According to r2SCAN, Cu on the Ti site (Cu_{Ti}) (site 2 of 2) in D024 Pt3Ti (P6_3/mmc) (1 out of 8) has an average DOS within approximately ±0.4 eV of the Fermi level of 0.516 states/eV per atom.
According to SCAN, Cs3AlGa2Bi3H3 (R3) (remark: doubtful: the gap is so narrow that the bands may be crossed or inverted) has a calculated electronic band gap of 0.0 eV.